Computed values

Task: estimate the r2SCAN+rVV10 result for Ti–Ga–O glass (18.8 at.% Ti, 17.4 at.% Ga and 63.8 at.% O) (remark: a learned potential made the glass).
Answer: vibrational entropy at 300 K 2.14 k_B per atom and zero-point energy 73.7 meV/atom

Task: estimate the r2SCAN+rVV10 result for Si–Al–Ca–O glass (19.3 at.% Si, 10.2 at.% Al, 8.3 at.% Ca and 62.2 at.% O) (remark: a learned potential made the glass).
Answer: vibrational entropy at 300 K 1.85 k_B per atom and zero-point energy 93.1 meV/atom

Q: What does r2SCAN+rVV10 give for Hf–Al–O–N glass (21.2 at.% Hf, 15.4 at.% Al, 58.9 at.% O and 4.4 at.% N) (remark: a learned potential made the glass)?
A: The vibrational entropy at 300 K is 2.10 k_B per atom and the zero-point energy is 76.6 meV/atom.

Task: estimate the r2SCAN+rVV10 result for Si–B–O glass (20.5 at.% Si, 15.4 at.% B and 64.1 at.% O) (remark: a learned potential made the glass; the cells have voids).
Answer: vibrational entropy at 300 K 1.67 k_B per atom and zero-point energy 115 meV/atom

Q: What does r2SCAN+rVV10 give for SbS glass (atomic ratio Sb:S = 44:56) (remark: a learned potential made the glass)?
A: The vibrational entropy at 300 K is 4.56 k_B per atom and the zero-point energy is 30.9 meV/atom.

Q: What does r2SCAN meta-GGA give for non-crystalline FeGaZrB (atomic ratio Fe:Ga:Zr:B = 68:12:6:14) (remark: a learned potential made the glass)?
A: The vibrational entropy at 300 K is 3.34 k_B per atom and the zero-point energy is 43.3 meV/atom.

Q: What does r2SCAN+rVV10 give for amorphous Ge40Sb23Te37 (remark: a learned potential made the glass)?
A: The vibrational entropy at 300 K is 5.40 k_B per atom and the zero-point energy is 21.7 meV/atom.

Task: estimate the r2SCAN meta-GGA result for non-crystalline FeCoP (atomic ratio Fe:Co:P = 80:9:11) (remark: a learned potential made the glass).
Answer: vibrational entropy at 300 K 3.45 k_B per atom and zero-point energy 38.8 meV/atom

Task: estimate the r2SCAN+rVV10 result for amorphous Si65Al23Ba12 oxynitride with 19% N (remark: a learned potential made the glass).
Answer: vibrational entropy at 300 K 1.80 k_B per atom and zero-point energy 97.3 meV/atom

Task: estimate the r2SCAN+rVV10 result for Al–Sr–Si–Ba–O–N glass (20 at.% Al, 12 at.% Sr, 10.2 at.% Si, 2.2 at.% Ba, 37.8 at.% O and 17.8 at.% N) (remark: a learned potential made the glass).
Answer: vibrational entropy at 300 K 2.10 k_B per atom and zero-point energy 83.3 meV/atom

Task: estimate the r2SCAN+rVV10 result for SiC1.632 glass (density 2.567 g/cm³) (remark: a learned potential made the glass).
Answer: vibrational entropy at 300 K 1.21 k_B per atom and zero-point energy 112 meV/atom

Q: What does r2SCAN+rVV10 give for GeAsTe glass (atomic ratio Ge:As:Te = 18:41:41) (remark: a learned potential made the glass)?
A: The vibrational entropy at 300 K is 5.21 k_B per atom and the zero-point energy is 23.8 meV/atom.

Task: estimate the r2SCAN+rVV10 result for amorphous Si64Al36 oxynitride with 52% N (remark: a learned potential made the glass).
Answer: vibrational entropy at 300 K 1.41 k_B per atom and zero-point energy 103 meV/atom

Q: What does r2SCAN+rVV10 give for amorphous Sn46Ga35Zn19 oxide (remark: a learned potential made the glass)?
A: The vibrational entropy at 300 K is 2.39 k_B per atom and the zero-point energy is 68.0 meV/atom.

Q: What does r2SCAN+rVV10 give for AsTeSe glass (atomic ratio As:Te:Se = 49:40:11) (remark: a learned potential made the glass)?
A: The vibrational entropy at 300 K is 5.38 k_B per atom and the zero-point energy is 22.7 meV/atom.

Task: estimate the r2SCAN+rVV10 result for Sn–W–Mg–O glass (23.4 at.% Sn, 5.3 at.% W, 4.3 at.% Mg and 67 at.% O) (remark: a learned potential made the glass).
Answer: vibrational entropy at 300 K 2.36 k_B per atom and zero-point energy 70.8 meV/atom

Q: What does r2SCAN+rVV10 give for Al–Mg–Si–B–O–N glass (19.6 at.% Al, 10.5 at.% Mg, 8.2 at.% Si, 7.3 at.% B, 28.8 at.% O and 25.6 at.% N) (remark: a learned potential made the glass)?
A: The vibrational entropy at 300 K is 1.53 k_B per atom and the zero-point energy is 99.1 meV/atom.

Task: estimate the r2SCAN+rVV10 result for Si–B–O–N glass (31 at.% Si, 3.4 at.% B, 62.3 at.% O and 3.3 at.% N) (remark: a learned potential made the glass).
Answer: vibrational entropy at 300 K 1.62 k_B per atom and zero-point energy 108 meV/atom

Q: What does r2SCAN+rVV10 give for Zn–In–W–O glass (25.5 at.% Zn, 12.8 at.% In, 4.3 at.% W and 57.4 at.% O) (remark: a learned potential made the glass)?
A: The vibrational entropy at 300 K is 2.78 k_B per atom and the zero-point energy is 60.7 meV/atom.

Q: What does r2SCAN+rVV10 give for GeSbS glass (atomic ratio Ge:Sb:S = 32:33:35) (remark: a learned potential made the glass)?
A: The vibrational entropy at 300 K is 4.51 k_B per atom and the zero-point energy is 30.8 meV/atom.

Task: estimate the r2SCAN+rVV10 result for Hf–Al–O–N glass (34.7 at.% Hf, 3.9 at.% Al, 33.8 at.% O and 27.6 at.% N) (remark: a learned potential made the glass).
Answer: vibrational entropy at 300 K 2.44 k_B per atom and zero-point energy 69.6 meV/atom

Task: estimate the r2SCAN meta-GGA result for amorphous Co71Ti15B14 (remark: a learned potential made the glass).
Answer: vibrational entropy at 300 K 3.20 k_B per atom and zero-point energy 44.8 meV/atom

Q: What does r2SCAN+rVV10 give for Si–La–Al–O glass (14.8 at.% Si, 13.7 at.% La, 8.5 at.% Al and 63 at.% O) (remark: a learned potential made the glass)?
A: The vibrational entropy at 300 K is 2.18 k_B per atom and the zero-point energy is 82.8 meV/atom.

Q: What does r2SCAN+rVV10 give for Ti–Al–Hf–O glass (13.9 at.% Ti, 13.1 at.% Al, 8.5 at.% Hf and 64.5 at.% O) (remark: a learned potential made the glass)?
A: The vibrational entropy at 300 K is 1.98 k_B per atom and the zero-point energy is 78.7 meV/atom.

Task: estimate the r2SCAN+rVV10 result for Si–Al–O–N glass (23.7 at.% Si, 13.9 at.% Al, 50.5 at.% O and 11.9 at.% N) (remark: a learned potential made the glass).
Answer: vibrational entropy at 300 K 1.58 k_B per atom and zero-point energy 101 meV/atom

Task: estimate the r2SCAN+rVV10 result for GeTeSeS glass (atomic ratio Ge:Te:Se:S = 21:12:47:20) (remark: a learned potential made the glass).
Answer: vibrational entropy at 300 K 4.75 k_B per atom and zero-point energy 30.4 meV/atom

Q: What does r2SCAN+rVV10 give for Pb–Ga–Te–O glass (19.7 at.% Pb, 17.1 at.% Ga, 6 at.% Te and 57.3 at.% O) (remark: a learned potential made the glass)?
A: The vibrational entropy at 300 K is 3.31 k_B per atom and the zero-point energy is 56.1 meV/atom.

Q: What does r2SCAN+rVV10 give for Hf–Al–La–Zr–O glass (15 at.% Hf, 7.9 at.% Al, 6.8 at.% La, 6.1 at.% Zr and 64.2 at.% O) (remark: a learned potential made the glass)?
A: The vibrational entropy at 300 K is 2.36 k_B per atom and the zero-point energy is 68.9 meV/atom.

Q: What does r2SCAN+rVV10 give for In–Zn–W–Ga–O glass (18 at.% In, 10.4 at.% Zn, 6.1 at.% W, 3.8 at.% Ga and 61.6 at.% O) (remark: a learned potential made the glass)?
A: The vibrational entropy at 300 K is 2.68 k_B per atom and the zero-point energy is 64.1 meV/atom.

Task: estimate the r2SCAN+rVV10 result for Zn–Sn–O glass (20.5 at.% Zn, 19.7 at.% Sn and 59.8 at.% O) (remark: a learned potential made the glass).
Answer: vibrational entropy at 300 K 2.56 k_B per atom and zero-point energy 63.9 meV/atom

Task: estimate the r2SCAN meta-GGA result for non-crystalline CoNbW (atomic ratio Co:Nb:W = 69:17:14) (remark: a learned potential made the glass).
Answer: vibrational entropy at 300 K 3.85 k_B per atom and zero-point energy 33.5 meV/atom

Task: estimate the r2SCAN meta-GGA result for non-crystalline FeCoP (atomic ratio Fe:Co:P = 69:7:24) (remark: a learned potential made the glass).
Answer: vibrational entropy at 300 K 3.38 k_B per atom and zero-point energy 40.4 meV/atom